InGaPAs [No. 160] / PET-OMAD-S (machine-learned potential) / volume of the unit cell (hexagonal axes) 288.9 Å³ / number of atoms in the cell 12
GdNiZn [Pnma] / PBE / volume of the unit cell (Z = 4) 219.4 Å³ / volume per atom 18.28 Å³
PbCdSe2 [No. 156] / r2SCAN / volume of the unit cell 134.9 Å³ / number of formula units Z 1
Zr2Ni2SnSb [P-4m2] / r2SCAN / volume of the unit cell (6 atoms) 114.1 Å³ / volume per atom 19.01 Å³
Au8In2Ge [No. 71] / PBEsol / volume of the unit cell (22 atoms) 412.2 Å³
Sc4AlGaN6 [No. 12] / r²SCAN+D3(BJ) / volume of the unit cell 251.5 Å³ / number of atoms in the cell 24
Sn2Si7C [P1] / GFN1-xTB (tight binding) / volume of the unit cell 206.4 Å³ / number of formula units Z 1
Hf3SnO8 [No. 121] / SevenNet-l3i5+D3(BJ) (machine-learned potential) / volume of the unit cell (24 atoms) 270.4 Å³
SnSiO4 [No. 65] / PBEsol / volume of the unit cell 119.2 Å³ / number of formula units Z 2 / volume per atom 9.937 Å³
GaAl2B3As6 [No. 156] / PBEsol / volume of the unit cell 215.4 Å³ / number of atoms in the cell 12 / volume per atom 17.95 Å³
CdCuOS [P4/nmm] / PBEsol / volume of the unit cell (Z = 2) 126.3 Å³ / volume per atom 15.78 Å³
HfPtAgCu [No. 119] / r2SCAN / volume of the unit cell (Z = 2) 128.1 Å³